First-principles data

Compound & Symmetry & Case & Method & Remark & ΔH$_f$ (E$_F$ = E$_{VBM}$ + E$_g$/2) [eV] \\
\hline
Bi$_{2}$CuO$_{6}$Sb & P2$_{1}$/c & point defect Nd$_{Bi}$, optimal growth conditions for forming the defect & r²SCAN with HSE06 band edges & further charges may be stable & -0.01 \\
Y2ZnSe4 & Fd-3m & interstitial Se, in the growth that favours it most & r²SCAN+rVV10 with HSE06 band edges & - & 1.70 \\
AuSbO$_3$ & C2/m & interstitial H, at the chemical potentials of the host's decomposition phases & r²SCAN with HSE06 band edges & further charges may be stable; The perfect crystal gains by a distortion that a defect or a carrier set off in another calculation, so it is probably unstable at 0 K, and these numbers are for the undistorted form & 1.19 \\
Ag$_2$CdSiSe$_3$S & Cm & N substituting for Se, 4b site (0.12, 0.22, 0.72), under growth conditions most favorable to the defect & r²SCAN+rVV10 with HSE06 band edges & - & 2.63 \\
Mg$_3$HgSe$_4$ & Pmn2$_1$ & interstitial Se, at the defect's most favorable μ limit & r²SCAN+rVV10 with HSE06 band edges & further charges may be stable & 1.19 \\
TlCuThSe$_3$ & Cmcm & interstitial Se, at the defect's most favorable μ limit & r²SCAN+rVV10 with HSE06 band edges & further charges may be stable & 1.03 \\
Na2S2O3 & P21/c & S vacancy, site 4e at 0.29 0.1 0.48, in the growth that favours it most & r²SCAN with HSE06 band edges & - & 0.82 \\
LaAs$_2$ & Cc & Ge substituting for As, 4a position (0.31, 0.03, 0.68), optimal growth conditions for forming this defect & r²SCAN with HSE06 band edges & - & 0.93 \\